DFT results

Sn2PdSc6 (P-62m) | r²SCAN (remark: metallic, and in good metals electrons carry most of the heat) | Pugh ratio (K/G) 2.19 | longitudinal wave velocity 4.98 km s⁻¹ | shear-wave speed c_s 2.65 km s⁻¹ | average acoustic velocity 2.96 km s⁻¹ | Debye temperature (Θ_D) 312 K | lower limit of lattice thermal conductivity 0.71 W m-1 K-1
Al2Cu8Ge (C2/m) | r²SCAN | average Bader volume per Cu atom 13.1 Å3 | average Bader volume per Al atom 7.6 Å3 | average Bader volume per Ge atom 14.8 Å3